Simulation summary

1. Ca3V2O7 (Cm): r2SCAN+U calculated E_g of the non-polar reference phase 0.68 eV